Simulation summary

r²SCAN predicts that tetragonal Co8 Fe6 Na1 Sb2 (P4/mmm) has a mass per unit volume of 7.37 g/cm3, an E_compound − E_competing phases of 77 meV/atom, a cohesive energy of 4.38 eV per atom and a N(EF) of 0.27 per eV per atom.

r2SCAN+rVV10 predicts that beta-InSe (P63/mmc) has a mass per unit volume of 5.44 g/cm3, an E_compound − E_competing phases of -41 meV/atom and a cohesive energy of 3.33 eV per atom. In experiments on InSe (P63/mmc), the density is 5.55 g/cm³ (hexagonal).

r²SCAN predicts that orthorhombic Ca1 S4 Sc2 (Cmcm) has a mass per unit volume of 2.95 g/cm3 and a cohesive energy of 5.40 eV per atom.

r2SCAN+rVV10 predicts that amorphous Zn33Ga28Sn21In18 oxide (remark: a learned potential made the glass) has a mass density ρm of 6.047 g/cm3, an elastic modulus of 105.789 GPa, an average coordination number of the cations of 4.951, an avg. bond length of 2.021 Å and a ΔE_form of -1.775 eV per atom.